First-principles data

[HSE06] HoH₂Br (R3̄m, rhombohedral) (remark: 4f levels left out): calculated band gap = 2.39 eV
[HSE06] wurtzite gallium mononitride, Liᵢ diffusion, +1 charge state (remark: this method missed its lab check): migration energy barrier in the [0 0 1] direction = 1.18 eV